Calculated properties

Sr2AuP (R3m) was studied in PBEsol (remark: doubtful), where its lattice thermal conductivity along the c axis at 300 K equals 0.847 W/(m K). Within r2SCAN, Cd<sub>4</sub>S<sub>3</sub>Te (P-4m2) (remark: doubtful) is found to have a lattice thermal conductivity along the c axis at 300 K of 3.428 W/(m K).